First-principles data

lanthanum hafnium oxide La$_{2}$Hf$_{2}$O$_{7}$ (space group P2$_{1}$) | r²SCAN | enthalpy of formation -3.81 eV per atom
MgVI3Br (space group C2/m) | r2SCAN+D3(BJ) | enthalpy of formation -1.37 eV per atom
nickel aluminum carbide Ni$_{8}$Al$_{3}$C (space group P422) | HSE | enthalpy of formation -0.01 eV per atom
intermetallic Li$_{2}$PtIn (space group F$\bar{4}$3m) | r²SCAN | enthalpy of formation -0.63 eV per atom
lanthanum selenide La$_{11}$Se (space group P4/nmm) | r2SCAN+rVV10 | enthalpy of formation -0.33 eV per atom
vanadium molybdenum gallium carbide VMo$_{3}$Ga$_{2}$C$_{2}$ (space group P3m1) | SevenNet-l3i5 (machine-learned potential) | enthalpy of formation -0.27 eV per atom
intermetallic Nb$_{6}$RhAu (space group Pm$\bar{3}$) | PET-OMAD-S (machine-learned potential) | enthalpy of formation -0.20 eV per atom
intermetallic Sr$_{6}$AgPt (space group P$\bar{3}$) | r²SCAN | enthalpy of formation -0.34 eV per atom
intermetallic La$_{3}$In$_{3}$Ga (space group C2/m) | r²SCAN | enthalpy of formation -0.66 eV per atom
francium gallium telluride FrGaTe$_{2}$ (space group P6$_{3}$/mmc) | r2SCAN+SOC | enthalpy of formation -0.54 eV per atom
intermetallic Cu$_{2}$Ag$_{3}$Au$_{3}$ (space group Immm) | r²SCAN | enthalpy of formation -0.04 eV per atom
MgAl(HPO$_{4}$)(PO$_{4}$)·2H$_{2}$O (space group P2$_{1}$) | r²SCAN | enthalpy of formation -2.12 eV per atom
intermetallic MgYCu$_{3}$Ag (space group R3m) | r²SCAN | enthalpy of formation -0.20 eV per atom
Be$_{6}$SiO$_{8}$ (space group Pmn2$_{1}$) | r²SCAN | enthalpy of formation -2.94 eV per atom
strontium calcium palladium arsenide Sr$_{2}$CaPd$_{4}$As$_{3}$ (space group P$\bar{4}$m2) | r²SCAN | enthalpy of formation -0.89 eV per atom
potassium lithium aluminum chloride K$_{2}$LiAlCl$_{6}$ (space group Fm$\bar{3}$m) | r²SCAN | enthalpy of formation -2.05 eV per atom
calcium uranium titanium oxide Ca$_{3}$UTi$_{4}$O$_{12}$ (space group Pm) | r2SCAN+U | enthalpy of formation -3.42 eV per atom
intermetallic Y$_{2}$ScCu$_{3}$Ga$_{4}$ (space group P$\bar{4}$m2) | r²SCAN | enthalpy of formation -0.49 eV per atom
Ba$_{4}$SrFeSb$_{2}$O$_{12}$ (space group I4/mmm) | r2SCAN+U | enthalpy of formation -2.44 eV per atom
barium bismuth oxide Ba$_{10}$Bi$_{4}$O$_{3}$ (space group I4/mmm) | r2SCAN+rVV10 | enthalpy of formation -1.74 eV per atom
filled Re3B-type V$_{3}$PN | r²SCAN | enthalpy of formation -1.05 eV per atom
copper silver aluminum oxide CuAgAl$_{2}$O$_{4}$ (space group R$\bar{3}$m), 1 + 1 superlattice | optB86b-vdW (remark: doubtful: it includes the strain energy of another functional's geometry) | enthalpy of formation -2.23 eV per atom
intermetallic Mg$_{5}$Y (space group C2/m) | HSE (remark: doubtful: it includes the strain energy of another functional's geometry) | enthalpy of formation -0.03 eV per atom
AgAuAlGaSe4 (space group I-4) | r²SCAN | enthalpy of formation -0.56 eV per atom
sodalite-type ZnO | r²SCAN | enthalpy of formation -1.53 eV per atom; vs lab value: ZnO (zincite, P63mc): formation enthalpy -348.3 kJ/mol (298 K)
hafnium boride Hf$_{2}$B (space group Pnma) | r²SCAN | enthalpy of formation -0.51 eV per atom
intermetallic NiIr$_{5}$ (space group Cm) | r²SCAN | enthalpy of formation 0.07 eV per atom
MgTi$_{2}$MnIr$_{2}$Ga$_{2}$ (space group P$\bar{4}$m2) | r²SCAN | enthalpy of formation -0.62 eV per atom
intermetallic W$_{3}$Pt (space group Pm$\bar{3}$n) | r²SCAN | enthalpy of formation 0.03 eV per atom
intermetallic Co$_{7}$Pt$_{6}$ (space group R$\bar{3}$m) | r²SCAN | enthalpy of formation -0.10 eV per atom
FrRuCl$_{4}$F$_{2}$ (space group P$\bar{1}$) | LDA (remark: not the ground state; doubtful: it includes the strain energy of another functional's geometry) | enthalpy of formation -1.42 eV per atom
lead tin sulfide PbSnS$_{2}$ (space group P2$_{1}$/m) | r2SCAN+rVV10 | enthalpy of formation -0.58 eV per atom